We ran r2SCAN on Th3Sb4 (I-43d, cubic) and found that its unit cell volume is 847.8 Å³, its number of atoms in the cell is 28 and its volume per atom is 30.28 Å³.